DFT results

Formula & Symmetry & Functional & Result \\
\hline
Ni2PdTe4 & Fd-3m & r2SCAN & mean atoms-in-molecules (AIM) charge on Ni 0.10 e; mean atoms-in-molecules (AIM) charge on Pd -0.25 e; mean atoms-in-molecules (AIM) charge on Te 0.01 e \\
Gd2MgTiO6 & P21/c & r2SCAN & mean atomic spin moment of gadolinium including its induced spin density 7 μ_B \\
ordered Ta$_{0.5}$Nb$_{0.5}$Mo & P4/mmm, No. 123 & r2SCAN & B$_{0}$ 235 GPa \\
Ta$_{2}$Mn$_{3}$Fe & P6$_{3}$/mmc, No. 194 & r2SCAN & shear modulus G 113 GPa; Young modulus 277 GPa; Poisson's ratio σ 0.22; density ρ 11.9 g/cm^3; bulk modulus 167 GPa; universal anisotropy index (5G_V/G$_{R}$ + K$_{V}$/K$_{R}$ − 6) 0.01 \\